- C6H12O4·H2O (space group C2): r²SCAN+rVV10 unit cell volume (50 atoms) 372.5 Å³
- Li2TeS3 (space group P21/c): r2SCAN volume of the conventional unit cell 495.4 Å³, number of formula units Z 4, volume per atom 20.64 Å³
- CaRh3GaGe (space group P-6m2): r2SCAN volume of the conventional unit cell 102.6 Å³, number of formula units Z 1
- AlVO3 (space group R3c): r²SCAN+rVV10 unit cell volume (hexagonal axes) 277.2 Å³, number of atoms in the cell 30, volume per atom 9.240 Å³
- PbIn2O4 (space group Cc): PBE unit cell volume (28 atoms) 546.7 Å³
- MgLaNi2As2 (space group P-3m1): MS0 unit cell volume (6 atoms) 101.9 Å³
- GdYb3O4F (space group R3m): r2SCAN unit-cell volume (hexagonal axes, 27 atoms) 377.7 Å³
- Ca2PaN3 (space group Immm): r2SCAN unit cell volume 182.2 Å³, number of atoms in the cell 12
- Sr2LuFeO5 (space group Ima2): PBE+U cell volume V (36 atoms) 556.9 Å³
- ZrAs2O6F2 (space group P-3m1): HSE06+D3 unit-cell volume 170.4 Å³, number of atoms in the cell 11
- CaCu5-type SrPt5: rSCAN cell volume V (Z = 1) 112.4 Å³
- Sc4ZrNi5 (space group P4/mmm): r2SCAN volume of the conventional unit cell (10 atoms) 157.9 Å³, volume per atom 15.79 Å³